Simulation summary

formula, space group, theory, remark, result
amorphous Si0.74Li0.2Ca0.06O1.64, -, r2SCAN+rVV10, a learned potential made the glass, mass per unit volume 2.31 g/cm^3
tetragonal Ba5Bi2O2, P4/mmm, r2SCAN meta-GGA, -, theoretical density 6.08 g/cm^3; signed distance to the hull of all other phases (positive above) 38 meV/atom; energy of cohesion 4.16 eV atom⁻¹
tetragonal Cs2MnCl4F2, I4/mmm, r2SCAN+U+rVV10, -, theoretical density 3.51 g/cm^3; signed distance to the hull of all other phases (positive above) 31 meV/atom
orthorhombic La2VTe4, Imma, r2SCAN+rVV10, -, theoretical density 5.98 g/cm^3; signed distance to the hull of all other phases (positive above) 172 meV/atom; energy of cohesion 4.70 eV atom⁻¹
tetragonal Cu2CdCl4, I-42m, HSE06 hybrid DFT, -, theoretical density 3.648 g/cm^3; ⟨dNN⟩ 2.381 Å; lattice constant a 5.505 Å; unit-cell parameter c 11.46 Å; Cd-site bond length averaged over the 4 nearest neighbours 2.500 Å
rhombohedral LiNi5, R32, r2SCAN meta-GGA, -, theoretical density 7.889 g/cm^3; ⟨dNN⟩ 2.435 Å; lattice constant a 4.274 Å; unit-cell parameter c 11.99 Å; smallest separation between any nickel atom and another atom 2.430 Å
orthorhombic BaSrHf2N4, Pbca, r2SCAN meta-GGA, -, theoretical density 7.17 g/cm^3; signed distance to the hull of all other phases (positive above) 68 meV/atom; energy of cohesion 5.99 eV atom⁻¹
BaCa6Mg6, Immm, r2SCAN meta-GGA, -, theoretical density 1.95 g/cm^3; signed distance to the hull of all other phases (positive above) 48 meV/atom; energy of cohesion 1.96 eV atom⁻¹; Fermi-level density of states 0.90 per eV per atom
tetragonal KHf4Cu2Si4P2Se2F, I4/mmm, r2SCAN+rVV10, -, theoretical density 7.22 g/cm^3; signed distance to the hull of all other phases (positive above) 82 meV/atom; energy of cohesion 5.42 eV atom⁻¹; Fermi-level density of states 0.15 per eV per atom
amorphous Y0.39Si0.37Sr0.24O1.565, -, a learned potential, -, mass per unit volume 4.099 g/cm^3; number of atoms per unit volume 69.471 atoms/nm³; mean cation co-ordination number 5.759
rhombohedral LiSnBr3, R3c, r2SCAN meta-GGA, -, theoretical density 4.01 g/cm^3; signed distance to the hull of all other phases (positive above) 16 meV/atom; energy of cohesion 2.95 eV atom⁻¹
orthorhombic Pt2CuAl, Cmmm, r2SCAN meta-GGA, -, theoretical density 14.46 g/cm^3; ⟨dNN⟩ 2.642 Å; lattice constant a 5.607 Å; lattice parameter b 6.916 Å; unit-cell parameter c 2.848 Å; smallest separation between any platinum atom and another atom 2.642 Å